Calculated properties

DFT-r2SCAN gives wurtzite CdTe (space group P6_3mc) a unit cell volume of 140.2 Å³, a number of formula units Z of 2 and a volume per atom of 35.04 Å³.
DFT-HSE06 gives ZrTa2SiC4 (space group P3m1) a unit cell volume of 108.5 Å³ and a number of formula units Z of 1.
DFT-r2SCAN gives La5SbBi4 (space group I4/m) a cell volume V (20 atoms) of 730.9 Å³.
DFT-r2SCAN predicts that CsTlK2S2 (space group Pmn2_1) has a unit cell volume of 392.2 Å³ and a number of atoms in the cell of 12.
vdW-DF2 predicts that scheelite-type PbWO4 (space group I41/a) has a unit-cell volume of 393.8 Å³ and a number of atoms in the cell of 24.
DFT-PBEsol gives ThCuAsO (space group P4/nmm) a volume of the conventional unit cell of 129.0 Å³, a number of formula units Z of 2 and a volume per atom of 16.13 Å³.
DFT-r2SCAN predicts that KBa2H2I3 (space group I4mm) has a unit cell volume (Z = 2) of 557.4 Å³ and a volume per atom of 34.84 Å³.
DFT-r2SCAN gives NaCdAsO4 (space group I-4) a cell volume of 231.4 Å³ and a number of atoms in the cell of 14.
DFT-r2SCAN predicts that Hf2Zr2Cu3 (space group P6/mmm) has a volume of the unit cell of 121.8 Å³, a number of formula units Z of 1 and a volume per atom of 17.40 Å³.
DFT-r2SCAN gives KAg3Mg4F12 (space group Im-3) a volume of the unit cell (40 atoms) of 483.2 Å³.
DFT-r2SCAN predicts that chalcopyrite MgSnAs2 has a unit cell volume (Z = 4) of 442.2 Å³.
DFT-r2SCAN predicts that LaRhSb (space group P6_3/mmc) has a cell volume (6 atoms) of 150.7 Å³.
DFT-r2SCAN gives ScMg2Hf (space group P4mm) a unit cell volume of 90.84 Å³ and a number of formula units Z of 1.
r²SCAN+rVV10 gives K2Ca2US6 (space group C2/m) a cell volume V of 608.3 Å³ and a number of atoms in the cell of 22.
SevenNet-0 (machine-learned potential) gives Ca2CdAsSb (space group Cmc21) a cell volume V of 562.2 Å³ and a number of atoms in the cell of 20.
r²SCAN+U predicts that In4V3ReO14 (space group R-3m) has a volume of the unit cell (hexagonal axes, 66 atoms) of 731.9 Å³.
PBE+U predicts that SrV4O11 (space group R-3m) has a conventional cell volume (hexagonal axes) of 683.0 Å³ and a number of atoms in the cell of 48.
DFT-PBEsol predicts that MgAs2 (space group Pna2_1) has a conventional cell volume (Z = 4) of 321.8 Å³.
DFT-r2SCAN predicts that Nb6SiSb (space group Pm-3) has a unit cell volume of 140.4 Å³, a number of formula units Z of 1 and a volume per atom of 17.55 Å³.
DFT-HSE06 predicts that PdTe2 (space group P-3m1) has a volume of the unit cell (3 atoms) of 74.55 Å³ and a volume per atom of 24.85 Å³.
DFT-r2SCAN gives Sc2Zr2GeS8 (space group P21/c) a unit-cell volume (52 atoms) of 1197 Å³ and a volume per atom of 23.02 Å³.
DFT-PBEsol gives Pt3NiSiGe3 (space group Pm) a unit-cell volume of 121.1 Å³ and a number of formula units Z of 1.
DFT-r2SCAN gives LaTlSeTe (space group R3m) a volume of the unit cell (hexagonal axes, 12 atoms) of 423.6 Å³ and a volume per atom of 35.30 Å³.
DFT-r2SCAN gives Zr2Au4Zn3 (space group C2/m) a volume of the unit cell of 315.7 Å³ and a number of formula units Z of 2.